Within r2SCAN+U, sodium iron carbonophosphate (P21/m, #11) is found to have a magnetization M of 0.00 Bohr magnetons per atom.
HgSc2Se2Te2 (C2, #5) (biaxial ε_∥ = +3%, (001) plane) was studied in r2SCAN, where its volume equals 34.9 Å3/atom.